MnTeS (space group F4̄3m)
functional: DFT (r2SCAN)
Curie Weiss temperature: -405 K

Zn₂HgSeTe₂ (space group Imm2)
functional: DD-RSH-CAM
theoretical smallest direct gap: 1.490 eV

orthorhombic CuSrO₂, at 2.5 gigapascals
functional: PET-MAD-S 1.6 (machine-learned potential)
lowest optical phonon at the zone centre (negative if imaginary): 79.77 cm⁻¹

Al₈IrNi₈Si₂ (space group R3̄m)
functional: DFT (r2SCAN)
bulk modulus: 177 GPa

La3ScSb5 (space group P63/mcm)
functional: r²SCAN+rVV10
absorption of a small sphere in water (400 to 700 nm): 13 μm²/μm³
absorption of a small sphere in water (700 to 1350 nm): 5.0 μm²/μm³

Au3NbTe4 (space group P-43m), W on Nb's site
functional: r²SCAN+rVV10 with HSE06 band edges
zero phonon line (hole capture at charge 0): 0.96 eV
relaxation energy (hole capture at charge 0): 0.03 eV
emission peak if radiative (hole capture at charge 0): 0.93 eV
emission width at 300 K (hole capture at charge 0): 0.10 eV

MgZnSe2 (space group Pna21)
functional: r²SCAN+rVV10
mean Bader basin volume (Mg): 6.8 Å³
mean Bader basin volume (Zn): 14.6 Å³
mean Bader basin volume (Se): 37.8 Å³

La₂RbC₆O₆N₆Cl (space group P6₃/m)
functional: DFT (r2SCAN)
distance to the next valence band: 0.00 eV

Ge3C (space group R3m)
functional: GFN1-xTB (tight binding)
elastic constant C33: 197.4 GPa
elastic constant C44: 38.02 GPa
Poisson's ratio (Hill average): 0.360
Vickers hardness (empirical estimate): 4.366 GPa
longitudinal speed of sound in a polycrystal: 5.072 km/s
transverse speed of sound in a polycrystal: 2.374 km/s

MnZrO₄ (space group P2₁/c), at 6 gigapascals
functional: PBEsol+DMFT
largest lasting moment of a d shell in the paramagnet: 2.948 μB
largest instantaneous moment of a d shell: 3.150 μB

WV₃Ta₂ (space group R3̄m)
functional: SevenNet-0 (machine-learned potential)
lowest optical phonon at the zone centre (negative if imaginary): 64.87 cm⁻¹

Pt₃CoLa₂As₄ (space group P4̄m2)
functional: DFT (r2SCAN)
volume: 19.3 Å³ per atom

Y6Pt13Ga4 (space group Im-3m), (100) surface, ending in 4 Pt over Y
functional: DFT (r2SCAN)
work function: 4.17 eV

Ba3MgNb2O9 (space group P-3m1)
functional: DFT (r2SCAN)
shear modulus: 87.7 GPa
Young's modulus: 218 GPa
Poisson ratio: 0.24
density: 6.18 g/cm³
hydrostatic bulk modulus: 142 GPa
universal anisotropy index: 0.14
expt.: density = 6.211 g/cm³ (hexagonal perovskite, ceramic, X-ray density)

Co₄CaAs₂ (space group P4₂/mnm)
functional: DFT (r2SCAN)
site moments (Co): 1.73 μB

C₁₈H₃₈Cl₄CrO₄Zn₂ (space group P1̄)
functional: r²SCAN+rVV10 shifted to the HSE06 gap
refractive index at long wavelengths: 1.59
electronic permittivity: 2.52
refractive index at 589 nm: 1.60
birefringence at long wavelengths: 0.043
birefringence at 589 nm: 0.046
Abbe number: 68

MgCaBaAsP (space group Cmc2₁), P-site vacancy (VP)
functional: r²SCAN+rVV10 with HSE06 band edges
remark: further charges may be stable
zero phonon line (electron capture at charge +2): 1.09 eV
relaxation energy (electron capture at charge +2): 0.33 eV
mean phonon energy (electron capture at charge +2): 25 meV
lower bound on the Huang Rhys factor (electron capture at charge +2): 13.2
classical barrier to nonradiative capture (electron capture at charge +2): 0.44 eV
emission peak if radiative (electron capture at charge +2): 0.76 eV

Mo₅VTi₂ (space group I4/mmm)
functional: DFT (r2SCAN)
plasma frequency: 7.39 eV
rms Fermi velocity: 5.46 ×10⁵ m/s
resistivity times mean free path: 5.60 ×10⁻¹⁶ Ω m²
lowest plasma frequency: 7.33 eV
highest plasma frequency: 7.51 eV
resistivity times mean free path along best axis: 5.45 ×10⁻¹⁶ Ω m²

GaRbBrCl₂ (space group P1)
functional: r²SCAN+D3(BJ)-ATM
theoretical band gap: 4.10 eV

Ti₂ZrHfN₄ (space group P4/mmm)
functional: hybrid DFT (HSE06)
density of states within about 0.4 eV of the Fermi level: 0.353 states/eV per atom

AuZr₃CN (space group P3̄m1)
functional: DFT (r2SCAN)
shear modulus: 74.0 GPa
Young's modulus: 196 GPa
Poisson ratio: 0.32
density: 8.94 g/cm³
hydrostatic bulk modulus: 182 GPa
universal anisotropy index: 0.40

AlNi₂ (space group Fd3̄m)
functional: DFT-PBEsol
lowest optical phonon at the zone centre (negative if imaginary): -70.52 cm⁻¹

rock-salt MgSe (space group Fm-3m), carriers: holes
functional: PBEsol, with the gap widened to HSE06's
electronic permittivity with the gap widened to HSE06's: 6.0
static permittivity with the gap widened to HSE06's: 17.7

Sc₄S₃ (space group Cmmm)
functional: DFT (r2SCAN)
London penetration depth without defects in r2SCAN, with any correction for spin-orbit coupling: 79 nm
coherence length without defects in r2SCAN, with any correction for spin-orbit coupling: 2573 nm
product of λ and the phonons' mean square energy in r2SCAN, with any correction for spin-orbit coupling: 220 meV²
logarithmic mean energy of the phonons that couple in r2SCAN, with any correction for spin-orbit coupling: 20.9 meV
thermodynamic critical field at 0 K: 1 mT